## Mg2P2Se6 (C2/m, No. 12)
HSE results
cell volume V: 537.4 Å³
number of formula units Z: 2